compound  symmetry  case  theory  remark  total magnetic moment per cell [μB]  maximum site-projected spin moment [μB]
barium hafnium sulfide (Ba$_5$Hf$_4$S$_{13}$)  I4/mmm  Rb$_{Ba}$ (site 2 of 3), 1/10 substitution  r2SCAN+rVV10  doubtful: the moment doesn't fit the electron count, so bands are partly filled on this k-mesh  0.555  0.057
pyrite-type ZnO$_2$  -  Pd$_{Zn}$, 1/16 substitution  optPBE-vdW  -  1.998  1.176